DFT results

Pb4(CO3)Cl6·H2O [P2_1/m, monoclinic], (001) surface plane
functional: HSE06, as a correction to r2SCAN+rVV10
surface ionisation energy by HSE06: 7.55 eV

Na3HfF7 [Cm]
functional: DFT-r2SCAN
mean Bader charge (Na): 0.91 e
mean Bader charge (Hf): 2.91 e
mean Bader charge (F): -0.81 e

Hf3Se4 [P6_3/m, hexagonal]
functional: DFT-r2SCAN
permittivity at 633 nm (ε1): 0.46
permittivity at 633 nm (ε2): 5.7

In2Ag2MgSr [P-3m1, trigonal]
functional: DFT-PBEsol
lowest optical phonon at the zone centre (negative if imaginary): 51.83 cm⁻¹